Calculated properties

At the r2SCAN meta-GGA level, monoclinic gallium metaphosphate (space group Cc, #9) shows a volume of the conventional unit cell of 624.0 Å³ and a number of formula units Z of 4.
At the PBEsol+D3 level, monoclinic BiPSe2I2 (space group Pm, #6) shows a unit cell volume of 180.7 Å³ and a number of atoms in the cell of 6.
According to r2SCAN+SOC, tetragonal Sc2Rh4Zn2B (space group I4/mmm, #139) has a unit cell volume (Z = 2) of 255.1 Å³.
According to r2SCAN meta-GGA, trigonal V7CrGa4N4 (space group P-3m1, #164) has a unit cell volume of 371.2 Å³ and a number of formula units Z of 2.
According to r2SCAN meta-GGA, tetragonal ZnIn2SnN4 (space group I-42m, #121) has a unit-cell volume (Z = 2) of 232.6 Å³.
At the GGA-PBEsol level, monoclinic molybdenum oxide dichloride (space group C2/m, #12) shows a cell volume V (Z = 4) of 320.6 Å³.
According to r2SCAN meta-GGA, tetragonal NiPtS2 (space group I4122, #98) has a unit-cell volume (Z = 4) of 276.3 Å³ and a volume per atom of 17.27 Å³.
According to GGA-PBEsol, tetragonal lithium metagallate (space group I-42d, #122) has a unit cell volume (Z = 4) of 172.2 Å³.
At the r2SCAN meta-GGA level, orthorhombic Cu2SnTeS2 (space group Cmc21, #36) shows a cell volume V of 540.7 Å³ and a number of formula units Z of 4.
At the PBE+D3(BJ) level, orthorhombic AlB3N4 (space group Pmm2, #25) shows a cell volume V (Z = 1) of 79.60 Å³ and a volume per atom of 9.949 Å³.
According to SevenNet-l3i5 (machine-learned potential), Au6In5 (space group C2/m) (remark: doubtful: it relaxed to a cell whose proportions differ from the given one's by over 8%) has a unit cell volume (22 atoms) of 488.1 Å³ and a volume per atom of 22.19 Å³.
At the GGA-PBEsol level, tetragonal Na4PtAu (space group I422, #97) shows a unit cell volume (Z = 2) of 282.2 Å³.
According to HSE06 hybrid DFT, AgBe2AlTe4 (space group I-4) has a conventional cell volume of 418.6 Å³ and a number of formula units Z of 2.
According to r2SCAN meta-GGA, monoclinic Sr3LaScN4 (space group C2/c, #15) has a volume of the conventional unit cell (72 atoms) of 1399 Å³ and a volume per atom of 19.43 Å³.
At the r2SCAN meta-GGA level, thortveitite-type dimanganese diphosphate (space group C2/m, #12) shows a unit cell volume (22 atoms) of 251.4 Å³ and a volume per atom of 11.43 Å³.
At the HSE06 hybrid DFT level, FrKAu2Te2 (space group P-3m1) shows a volume of the unit cell (6 atoms) of 207.2 Å³.
According to r2SCAN meta-GGA, LaY2RhPd2Sn3 (space group Amm2) has a unit cell volume of 400.8 Å³ and a number of atoms in the cell of 18.
At the r2SCAN meta-GGA level, tetragonal Nb4VSi3 (space group I4/mcm, #140) shows a unit cell volume of 490.2 Å³ and a number of atoms in the cell of 32.
At the GGA-PBEsol level, tetragonal Mg3Pd2In (space group P4/mmm, #123) shows a cell volume (6 atoms) of 106.4 Å³.
According to r2SCAN+rVV10, KGe3As3 (space group Pnma) has a unit cell volume of 709.2 Å³, a number of formula units Z of 4 and a volume per atom of 25.33 Å³.
At the r2SCAN+rVV10 level, monoclinic PdTe4 (space group P21/c, #14) shows a unit cell volume of 281.6 Å³ and a number of atoms in the cell of 10.
At the RPBE level, half-Heusler yttrium platinum bismuth shows a unit cell volume of 312.8 Å³ and a number of formula units Z of 4.
At the MACE-MPA-0 (machine-learned potential) level, Mn3Ni2Si (space group Fd-3m) shows a cell volume V of 1201 Å³, a number of atoms in the cell of 96 and a volume per atom of 12.51 Å³.
According to PET-OMat-S (machine-learned potential), tetragonal Hf5MnRh4 (space group P4/mmm, #123) has a volume of the unit cell (Z = 1) of 170.2 Å³.
At the r2SCAN+rVV10 level, tetragonal Ca2As (space group I4/mmm, #139) shows a conventional cell volume (Z = 4) of 323.2 Å³ and a volume per atom of 26.93 Å³.
According to r2SCAN+D3(BJ), monoclinic TaPt2S3Se3 (space group Cm, #8) has a unit cell volume (Z = 2) of 371.1 Å³ and a volume per atom of 20.62 Å³.
At the r2SCAN meta-GGA level, hexagonal PaRu3B2 (space group P6/mmm, #191) shows a unit cell volume (Z = 1) of 78.18 Å³.
At the HSE06 hybrid DFT level, tetragonal Ca2Sn2Se3S (space group I4/mmm, #139) shows a cell volume V of 417.3 Å³ and a number of atoms in the cell of 16.
According to r2SCAN meta-GGA, orthorhombic NbWCu2Rh2 (space group Imm2, #44) has a unit cell volume (12 atoms) of 168.7 Å³.
At the GGA-PBE level, rhombohedral InBP2 (space group R3m, #160) shows a unit-cell volume (hexagonal axes) of 444.2 Å³ and a number of formula units Z of 6.
At the r2SCAN meta-GGA level, monoclinic AgBSe2 (space group C2/c, #15) shows a unit cell volume (Z = 4) of 305.3 Å³.
According to r2SCAN+U, tetragonal K2LiCrF6 (space group P4/mmm, #123) has a unit cell volume of 132.7 Å³ and a number of formula units Z of 1.